Q: What does r2SCAN give for KCuF$_{2}$ (I-42m)?
A: The magnetic moment is 0.00 μB per formula unit.

Task: estimate the r2SCAN result for NbCo$_{3}$Pt$_{4}$ (P4/mmm).
Answer: total spin moment 5.90 μB per formula unit

Task: estimate the HSE06 result for CuInI2 (I4/mcm).
Answer: total magnetic moment 0.00 μB/formula unit

Q: What does r²SCAN+rVV10 give for Gd$_{2}$CBr$_{2}$ (P-3m1)?
A: The net magnetic moment is 14.0 μB per formula unit.

Task: estimate the r²SCAN+rVV10 result for orthorhombic PdSe$_{2}$.
Answer: total spin moment 0.00 μB per formula unit

Q: What does r²SCAN+rVV10 give for MnWO4 (C2/m)?
A: The net magnetic moment is 0.00 μB per formula unit.

Task: estimate the LAK result for LiV$_{2}$O$_{4}$ spinel.
Answer: magnetic moment 3.00 μB per formula unit

Q: What does r2SCAN give for CeRe$_{4}$B$_{4}$ (P4$_{2}$/n)?
A: The total spin moment is 0.98 μB per formula unit.

Task: estimate the r2SCAN result for half-Heusler LiMgBi.
Answer: magnetic moment 0.00 μB/formula unit

Task: estimate the r2SCAN result for CsCu$_{5}$AuP$_{2}$ (P3m1).
Answer: net magnetic moment 0.00 μB per formula unit

Q: What does PBEsol give for RhCo$_{2}$NiAg$_{2}$ (P1) (remark: another spin order may be lower)?
A: The total spin moment per formula unit is 4.76 μB.

Task: estimate the r2SCAN result for Co$_{8}$Ge$_{7}$B (Pm).
Answer: magnetic moment 0.00 μB/formula unit

Task: estimate the r2SCAN result for β-Ti$_{2}$Se.
Answer: net moment per formula unit 0.00 μB

Task: estimate the r²SCAN+rVV10 result for KTlHg$_{3}$Se$_{4}$ (C2/m).
Answer: magnetic moment 0.00 μB/formula unit

Task: estimate the PBE result for La$_{2}$Fe$_{15}$Co$_{2}$ (R-3m) (remark: another spin order may be lower).
Answer: net magnetic moment 38.78 μB/formula unit

Task: estimate the r2SCAN result for Sr2Au2GeSi (P-6m2).
Answer: magnetic moment 0.00 μB per formula unit

Q: What does LDA give for Li$_{2}$MnFeV$_{2}$O$_{8}$ (C2/m) (remark: another spin order may be lower)?
A: The magnetic moment is 8.98 μB per formula unit.

Q: What does r²SCAN+rVV10 give for Ca2CuZn (P63/mmc)?
A: The net moment per formula unit is 0.00 μB.

Q: What does r2SCAN give for Co$_{6}$Pd$_{2}$FeNi (Amm2) (remark: another spin order may be lower)?
A: The total spin moment is 15.11 μB/formula unit.

Q: What does r2SCAN give for Al2Nb2Re2O15 (R-3m)?
A: The net magnetisation is 0.00 μB per formula unit.

Task: estimate the MS2 result for CrIrGa (P3m1) (remark: another spin order may be lower).
Answer: magnetic moment 3.00 μB/formula unit

Task: estimate the r2SCAN result for NbFe$_{6}$Ge$_{4}$Si$_{2}$ (P6/mmm).
Answer: magnetic moment 0.00 μB per formula unit

Task: estimate the r2SCAN result for Pr$_{2}$Fe$_{3}$Co$_{6}$Si$_{9}$ (I4/mmm) (remark: 4f moments left out; the magnetic order is undecided).
Answer: total spin moment 1.35 μB per formula unit

Task: estimate the PBE result for MnFeGe$_{2}$ (P2$_{1}$).
Answer: magnetic moment per formula unit 3.14 μB